DFT results

tetragonal ScAl₂N₃ (I4̄m2); DFT-PBEsol; birefringence (n_e − n_o) 0.033
Mg3STe2 (I-4m2); DFT-PBEsol; birefringence (n_e − n_o) 0.025